compound; symmetry; method; result
C21H21OP; R3; r2SCAN+rVV10; energy separation between the two highest valence bands 0.00 eV
Rb2K(CO3)2; C2/m; DFT (r2SCAN); E_form -1.74 eV per atom
Co2Pt3; I4/mmm; mBEEF; "density of states N(E) averaged over approximately E_F ± 0.2 eV 0.742 states/eV per atom; spin polarization near the Fermi level -54.17 %; max. atomic spin moment m_s 2.176 Bohr magnetons"
Li3Hg2In3Te8; P-4; DFT (r2SCAN); "ρ 5.482 g/cm^3; average nearest-neighbor distance 2.782 Å; lattice parameter a 6.511 Å; lattice parameter c 12.77 Å; mean distance d_avg of the 4 nearest atoms from the Li site 2.764 Å"
GaAl3As4; P-43m; perturbation theory (r2SCAN); optical dielectric constant (AMSET input) 8.9
AuIrF6; P-1; GW (G0W0@r2SCAN); "energy separation between the spin-up and spin-down valence band maxima 0.18 eV; spectral weight of the quasiparticle peak at the VBM 0.60; Z factor at the conduction band edge 0.60"
Sr2SH2; P-3m1; PET-OMAD-S (machine-learned potential); E_form -1.22 eV per atom
NaAgF4; I4/mcm; DFT (r2SCAN); "maximum phonon frequency 625 cm-1; frequency of the uppermost LO branch as q → 0 621 cm-1; first moment of the normalized phonon density of states 257 cm-1; Debye characteristic temperature from the first moment of the phonon spectrum 493 K; largest phonon band gap 162 cm-1; zero-point energy (ZPE) 47.8 meV atom⁻¹"
Rb3VS4; Pnma; r2SCAN+rVV10; "V_zz(V) -0.61 ×10²¹ V/m²; V-site field-gradient asymmetry parameter 0.21; absolute value of eQV_zz/h at the vanadium nucleus 0.762 MHz; highest nuclear quadrupole resonance frequency of vanadium 0.162 MHz"
Ca3Ga3Sn2O12; Ia-3d; DFT (r2SCAN); "spontaneous magnetization 0.047 T; spin polarization ratio at the Fermi level -94 %"
MnPd14Zn; Amm2; DFT (r2SCAN); "absolute value of eQV_zz/h at the zinc nucleus 4.79 MHz; highest nuclear quadrupole resonance frequency of zinc 1.27 MHz"
SrHo2CuO5; Pnma; r2SCAN+U; "Ho 5d orbital occupancy per atom 1.3; DOS-weighted average of E − E_VBM over occupied Ho 5d states -2.86 eV; Cu 3d orbital occupancy per atom 9.2; DOS-weighted average of E − E_VBM over occupied Cu 3d states -3.56 eV; O 2p orbital occupancy per atom 5.1; DOS-weighted average of E − E_VBM over occupied O 2p states -2.10 eV"